First-principles data

[PBEsol] Pt₃Rh (P6₃/mmc, No. 194): 300 K lattice-scattering resistivity in the basal plane = 22.44 μΩ-cm, phonon resistivity ρ_ph parallel to c at T = 300 K = 24.31 μΩ-cm, electron-phonon coupling constant λ = 0.849, conduction-electron mean free path at 300 K = 2.394 nm